Crystal & Space group & Theory & Result \\
\hline
MgSc2GeO6 & P-3m1 & rigid-ion Morse (force field) & unit cell volume 123.4 Å³; number of formula units Z 1; volume per atom 12.34 Å³ \\
CdAs2 & Pna2_1 & PBEsol & unit cell volume 322.9 Å³; number of atoms in the cell 12; volume per atom 26.91 Å³ \\
SrCd3O4 & Cmmm & r²SCAN+rVV10 & unit cell volume (Z = 2) 220.6 Å³; volume per atom 13.79 Å³ \\
Ta4NbIr5 & P4/mmm & r2SCAN & unit cell volume 158.3 Å³; number of formula units Z 1; volume per atom 15.83 Å³ \\
Sc4Sb2PSe & P4/mmm & HSE06 & unit cell volume 179.2 Å³; number of formula units Z 1; volume per atom 22.41 Å³ \\
MgZnO2 & P-4m2 & PET-OMAD-S (machine-learned potential) & unit cell volume 47.47 Å³; number of formula units Z 1 \\
Ni9ZnBi2 & P4/mmm & vdW-DF2 & unit cell volume (Z = 1) 172.9 Å³; volume per atom 14.41 Å³ \\
melilite-type Ba2CuGe2O7 & - & PET-OMat-S (machine-learned potential) & unit cell volume 408.8 Å³; number of formula units Z 2 \\
TiTaW6 & P4/mmm & r2SCAN & unit cell volume (Z = 1) 128.3 Å³ \\
BaLaPSe & R3m & HSE06 & unit cell volume (hexagonal axes, 12 atoms) 381.8 Å³; volume per atom 31.81 Å³ \\
Hf2CN & R-3m & PBEsol & unit cell volume (hexagonal axes) 141.5 Å³; number of formula units Z 3 \\
Ag2CdSiSe2Te2 & Fmm2 & PET-OMat-S (machine-learned potential) & unit cell volume 941.3 Å³; number of formula units Z 4; volume per atom 29.41 Å³ \\
La2Lu2Te2SeS & P2/m & PBEsol & unit cell volume 211.1 Å³; number of formula units Z 1 \\
BaInGeH & P3m1 & r2SCAN & unit cell volume 95.80 Å³; number of formula units Z 1 \\
GeBiGa3Te7 & P3m1 & r²SCAN+rVV10 & unit cell volume (Z = 1) 343.8 Å³; volume per atom 28.65 Å³ \\
Cs2Au4AsP & Amm2 & r2SCAN & unit cell volume 520.8 Å³; number of formula units Z 2 \\
MnCoPd2Cu8 & I4mm & r2SCAN & unit cell volume 295.3 Å³; number of atoms in the cell 24; volume per atom 12.30 Å³ \\
BeZn3Al4Sb4Te4 & R3m & r²SCAN+rVV10 & unit cell volume (hexagonal axes, 48 atoms) 1344 Å³ \\
SiC3 & P-4m2 & MS2 & unit cell volume 31.90 Å³; number of formula units Z 1; volume per atom 7.974 Å³ \\
SrCaPd2Cd4Si2 & C2 & PET-OMAD-S (machine-learned potential) & unit cell volume 420.9 Å³; number of atoms in the cell 20 \\
orthorhombic YAlO3 & - & PBEsol & unit cell volume (20 atoms) 203.3 Å³ \\
ordered Ga0.5Al0.5Sb & P-4m2 & PBE+D3(BJ) & unit cell volume 231.3 Å³; number of atoms in the cell 8 \\
AuTeBr7 & P-1 & r²SCAN+rVV10 & unit cell volume (Z = 2) 608.4 Å³ \\
CaTi3(BO3)4 & C2 & r²SCAN+U & unit cell volume 410.4 Å³; number of atoms in the cell 40; volume per atom 10.26 Å³ \\